Calculated properties

CsCrF5 [Pmc21]; PBE+U; unit-cell volume 520.5 Å³; number of atoms in the cell 28
trigonal RbKZn2Sb2 [P-3m1]; LDA; conventional cell volume 175.6 Å³; number of formula units Z 1
tetragonal La4Bi2O [I4/mmm]; r2SCAN; cell volume V 422.2 Å³; number of atoms in the cell 14; volume per atom 30.16 Å³
tetragonal ZrRu2Sb [P4/mmm]; PBEsol; unit cell volume (Z = 1) 66.09 Å³
orthorhombic ZrMoW [Imma]; r2SCAN; cell volume V (12 atoms) 221.1 Å³; volume per atom 18.43 Å³
SrC2-II; r2SCAN; conventional cell volume 231.1 Å³; number of atoms in the cell 12; volume per atom 19.26 Å³
hexagonal DyMn6GaGe5 [P-6m2]; r2SCAN; volume of the conventional unit cell (13 atoms) 198.4 Å³
orthorhombic Y3ReC3 [Cmcm]; r2SCAN; unit cell volume (28 atoms) 469.8 Å³; volume per atom 16.78 Å³
rhombohedral Ba2Mg15Al2 [R-3m]; r2SCAN; unit cell volume (hexagonal axes) 1457 Å³; number of formula units Z 3
C7H4Br2Se [P21/m]; r2SCAN+rVV10; unit cell volume 394.4 Å³; number of atoms in the cell 28; volume per atom 14.08 Å³
trigonal Ba3SrTaNbO9 [P3m1]; r2SCAN; unit cell volume (15 atoms) 234.0 Å³
trigonal GaAl2Sb2As [P3m1]; r2SCAN; volume of the conventional unit cell (6 atoms) 162.1 Å³
rhombohedral ScBiFe2O6 [R3]; MACE-MPA-0 (machine-learned potential); unit cell volume (hexagonal axes) 367.8 Å³; number of atoms in the cell 30
Li2Pd3SO8 [R-3m]; PBE; conventional cell volume (hexagonal axes, Z = 3) 478.2 Å³
AlCu [P63/mmc]; PET-MAD-S 1.6 (machine-learned potential); cell volume V (Z = 2) 53.18 Å³
monoclinic BiCuIO6 [C2/c]; r2SCAN; conventional cell volume (Z = 4) 468.0 Å³